DFT-r2SCAN predicts that SmCuSb<sub>2</sub> (P4/nmm) has a mean atoms-in-molecules (AIM) charge on Sm of 1.54 e, a mean atoms-in-molecules (AIM) charge on Cu of -0.09 e and a mean atoms-in-molecules (AIM) charge on Sb of -0.73 e.

DFT-r2SCAN predicts that Sn<sub>5</sub>Ge<sub>3</sub>O<sub>8</sub> (I4mm) has an electron effective mass m* of 0.30 m_0.

r2SCAN+rVV10 with HSE06 band edges gives interstitial H (H<sub>i</sub>) in Cd<sub>4</sub>Se<sub>3</sub>S (Pmn2<sub>1</sub>) (in the growth that favours it most) (remark: further charges may be stable) a defect formation enthalpy with the Fermi energy at midgap of 1.30 eV.

r2SCAN + spin-orbit coupling predicts that Ba2LaRuO6 (R-3) has a magnetic anisotropy energy density of 0.087 MJ/m³ and a MCA energy of 0.085 meV per magnetic atom.